| Compound | Space group | Theory | Unit cell volume [Å³] | Number of atoms in the cell |
|---|---|---|---|---|
| trigonal TiZr₂Se₆ | P3̄1m | SCAN+rVV10 | 220.9 | 9 |